Simulation summary

LiNbO3-type ZnSnO$_3$, uniaxial [1-100] strain of +3% | PET-MAD-S 1.6 (machine-learned potential) | energy relative to the unstrained cell 7.188 meV/atom | uniaxial stress, positive in tension 6.769 GPa
Sn$_4$TiS$_4$Se$_6$ (P3m1, no. 156), ε$_{biax}$ = +2.25% in the (0001) plane, all other strains zero | LDA | energy relative to the unstrained cell 10.67 meV/atom | mean in-plane stress, positive in tension 3.153 GPa
HfRuIrAl (F-43m, no. 216), uniaxial [111] strain of +1% | vdW-DF2 | energy relative to the unstrained cell 1.124 meV/atom | uniaxial stress, positive in tension 2.265 GPa
Pb6S5Se (C2/m), +1.6% uniaxial strain along [100], other dimensions held | r2SCAN | energy relative to the unstrained cell 1.968 meV/atom | uniaxial stress, positive in tension 1.489 GPa
WO$_3$ (P-42$_1$m, no. 113), (001) in-plane biaxial strain of +1.5% | MACE-MPA-0 (machine-learned potential) (remark: doubtful) | energy relative to the unstrained cell 4.110 meV/atom | mean in-plane stress, positive in tension 3.362 GPa
TaNb3V4Al4 (Pmm2), -0.5% biaxial strain in the (001) plane | PET-MAD-S 1.6 (machine-learned potential) | energy relative to the unstrained cell 0.613 meV/atom | mean in-plane stress, positive in tension -1.271 GPa
Co$_2$Se$_3$ (P2$_1$/m, no. 11), uniaxial [001] strain of +0.5% | PET-OMat-S (machine-learned potential) | energy relative to the unstrained cell 0.076 meV/atom | uniaxial stress, positive in tension 0.277 GPa
gray As (R-3m), +4.5% uniaxial strain along [11-20], other dimensions held | HSE06+D3(BJ) | energy relative to the unstrained cell 20.99 meV/atom | uniaxial stress, positive in tension 7.050 GPa
Ba$_2$MgS$_2$Br$_2$ (I4/mmm, no. 139), ε$_{biax}$ = +2% in the (100) plane, all other strains zero | PET-OMat-S (machine-learned potential) | energy relative to the unstrained cell 5.629 meV/atom | mean in-plane stress, positive in tension 1.419 GPa
Rb$_2$PtSe$_2$ (Immm, no. 71), (100) in-plane biaxial strain of +2.4% | SOGGA | energy relative to the unstrained cell 5.188 meV/atom | mean in-plane stress, positive in tension 1.210 GPa
hexagonal Ga$_2$S$_3$, ε$_{biax}$ = +2% in the (11-20) plane, all other strains zero | r2SCAN | energy relative to the unstrained cell 5.472 meV/atom | mean in-plane stress, positive in tension 1.911 GPa
Ruddlesden–Popper Sr3Ti2O7 (I4/mmm), +1.6% biaxial strain in the (001) plane | rigid-ion Morse (force field) | energy relative to the unstrained cell 4.248 meV/atom | mean in-plane stress, positive in tension 3.131 GPa
SrAg$_2$SnS$_4$ (I222, no. 23), uniaxial [010] strain of -0.8% | BLYP | energy relative to the unstrained cell 0.056 meV/atom | uniaxial stress, positive in tension -0.083 GPa
In$_2$Al$_4$P$_5$Sb (P3m1, no. 156), (10-10) in-plane biaxial strain of +1.5% | PBEsol | energy relative to the unstrained cell 4.306 meV/atom | mean in-plane stress, positive in tension 2.041 GPa
rutile TaO$_2$ (P4$_2$/mnm, no. 136), (110) in-plane biaxial strain of -3.6% | PET-MAD-S 1.6 (machine-learned potential) | energy relative to the unstrained cell 67.74 meV/atom | mean in-plane stress, positive in tension -29.28 GPa
ordered AlAs$_{0.2}$Sb$_{0.8}$ (R3m, no. 160), (0001) in-plane biaxial strain of -0.8% | PET-MAD-S 1.6 (machine-learned potential) | energy relative to the unstrained cell 1.381 meV/atom | mean in-plane stress, positive in tension -0.974 GPa
ordered HfPtZn$_{0.5}$Hg$_{0.5}$ (C2/m, no. 12), (001) in-plane biaxial strain of +0.8% | SevenNet-l3i5 (machine-learned potential) | energy relative to the unstrained cell 1.091 meV/atom | mean in-plane stress, positive in tension 1.201 GPa
GaAlS$_2$Se (Cm, no. 8), uniaxial [010] strain of +2.4% | PBEsol | energy relative to the unstrained cell 3.379 meV/atom | uniaxial stress, positive in tension 2.051 GPa
TaNO (I4$_1$md, no. 109), (001) in-plane biaxial strain of -4.5% | optB88-vdW | energy relative to the unstrained cell 56.18 meV/atom | mean in-plane stress, positive in tension -13.39 GPa
ZrSi2 (Cmcm), -3% biaxial strain in the (001) plane | PET-OMat-S (machine-learned potential) | energy relative to the unstrained cell 19.53 meV/atom | mean in-plane stress, positive in tension -6.544 GPa
RbYIn$_2$Br$_6$ (R3, no. 146), (10-10) in-plane biaxial strain of -0.8% | r2SCAN | energy relative to the unstrained cell 0.075 meV/atom | mean in-plane stress, positive in tension -0.033 GPa
InAl7N5AsP2 (Pm), -2% uniaxial strain along [010] | PBEsol | energy relative to the unstrained cell 2.289 meV/atom | uniaxial stress, positive in tension -2.051 GPa
ordered In$_{0.5}$Ga$_{0.5}$As$_{0.75}$Sb$_{0.25}$ (P3m1, no. 156), ε$_{biax}$ = +1% in the (0001) plane, all other strains zero | PBEsol | energy relative to the unstrained cell 2.140 meV/atom | mean in-plane stress, positive in tension 1.245 GPa
ZrHfNbN3 (P3m1), -0.75% biaxial strain in the (0001) plane | PET-OMat-S (machine-learned potential) | energy relative to the unstrained cell 1.296 meV/atom | mean in-plane stress, positive in tension -2.337 GPa
zircon (ZrSiO$_4$), ε$_{biax}$ = +2% in the (110) plane, all other strains zero | PBEsol | energy relative to the unstrained cell 12.96 meV/atom | mean in-plane stress, positive in tension 9.624 GPa
WInO$_4$ (P-3m1, no. 164), ε$_{biax}$ = -3% in the (10-10) plane, all other strains zero | r2SCAN | energy relative to the unstrained cell 11.11 meV/atom | mean in-plane stress, positive in tension -3.090 GPa
TaAs (I4$_1$md, no. 109), under +4.5% shear between [001] and [110] | vdW-DF2 | energy relative to the unstrained cell 8.213 meV/atom | shear stress 3.165 GPa
Al$_2$O$_3$ (Cmc2$_1$, no. 36), (001) in-plane biaxial strain of +2% | PET-OMat-S (machine-learned potential) | energy relative to the unstrained cell 8.528 meV/atom | mean in-plane stress, positive in tension 4.819 GPa
ordered Zr$_{0.5}$Ti$_{0.5}$PtSi (P-4m2, no. 115), (001) in-plane biaxial strain of -1.5% | PET-OMAD-S (machine-learned potential) | energy relative to the unstrained cell 5.542 meV/atom | mean in-plane stress, positive in tension -3.366 GPa
BaSrAg2P2 (P-3m1), -1.2% biaxial strain in the (0001) plane | PBEsol+SOC | energy relative to the unstrained cell 3.190 meV/atom | mean in-plane stress, positive in tension -1.793 GPa